DFT results

CoPd2Te2 [C2] / r2SCAN / magnetic moment 0.00 μ_B/atom
SmMg3Bi [P4/nmm] / PBEsol (remark: 4f moments left out) / magnetic moment 0.00 μ_B/atom
Mn5Co6Si [Immm] / r2SCAN / magnetic moment 1.75 μ_B/atom
YMnAl11 [C2/m] / r2SCAN / magnetic moment 0.00 μ_B/atom